Simulation summary

Compound; Symmetry; System; Theory; Formation energy before geometry optimization [eV]; ΔM_net [μB]
orthorhombic Zr₃Co; Cmcm; point defect V_Zr⁰, 8f site at (0, 0.37, 0.06), Zr-rich conditions; r²SCAN; 3.13; 0.5
shandite-type Co₃Sn₂S₂; -; point defect V_Co⁰, in the cobalt-rich limit; r²SCAN; 1.03; -2.8